Compound	Space group	Case	Functional	Remark	Result
smithsonite (ZnCO3)	R-3c	S on O's site	r²SCAN with HSE06 band edges	further charges may be stable	(+/0) donor level above the valence band 1.25 eV; (+/0) donor level below the conduction band 4.57 eV
MgZn3Hg2Te6	C2, #5	-0.8% (001) biaxial strain	PET-OMAD-S (machine-learned potential)	-	strain energy 0.550 meV/atom; mean in-plane normal stress in the tension-positive convention -0.363 GPa
Y4SnTe4	C2/m, #12	-	r²SCAN+SOC	The undoped crystal's own electrons and holes change the coefficient by 10 μV/K or more up to 10²⁰ per cm³ at 300 K, up to 10²⁰ at 600 K and up to 10²⁰ at 900 K, and the second set's often at heavier doping and lower temperature too. Those values, of which some even have their sign reversed, hang on the overlap, and on giving electrons and holes the same relaxation time. r2SCAN can close a real gap. HSE06 gives these bands no gap	undoped electrical conductivity over relaxation time along the third principal axis at room temperature 14 ×10¹⁸ per Ω m s; undoped electrical conductivity over relaxation time along the third principal axis at 600 K 16 ×10¹⁸ per Ω m s; undoped electrical conductivity over relaxation time along the third principal axis at 900 K 19 ×10¹⁸ per Ω m s
dimagnesium silicate	P-3m1, #164	fluorine-for-oxygen substitution, Wyckoff position 6i (0.19, 0.81, 0.22)	r²SCAN with HSE06 band edges	-	zero-phonon line (ZPL) for hole capture at q = -1 5.07 eV; relaxation energy E_rel (hole capture, initial charge -1) 1.66 eV; average phonon energy ⟨ħω⟩ for hole trapping at a defect of charge -1 86 meV; HR factor S, lower limit (h⁺ capture, charge state -1) 19.3; luminescence band maximum for radiative capture of a hole by the defect with charge -1 3.41 eV
RbVP2S7	C2, #5	-	r²SCAN+rVV10	-	largest on-site spin moment (sphere-integrated) 1.69 μ_B
K3La3CeS8	R-3m	-	r²SCAN+rVV10	-	volume 30.1 A^3/atom
Hf2ZrNi4Sb4	I-42m, #121	-	r2SCAN meta-GGA	without LO-TO splitting	highest Γ-point phonon frequency 247 cm⁻¹
hafnon (hafnium(IV) silicate)	-	antisite silicon on the hafnium sublattice adjacent to a boron-for-silicon substitution	r2SCAN meta-GGA	-	binding energy E_b (positive = bound) for (B_Si-Si_Hf)[0] from B_Si[0] + Si_Hf[0] 1.26 eV; binding energy E_b (positive = bound) for (B_Si-Si_Hf)[-] from B_Si[-] + Si_Hf[0] 1.04 eV; binding energy E_b (positive = bound) for (B_Si-Si_Hf)[2-] from B_Si[-] + Si_Hf[-] 0.41 eV; binding energy E_b (positive = bound) for (B_Si-Si_Hf)[3-] from B_Si[-] + Si_Hf[2-] -0.33 eV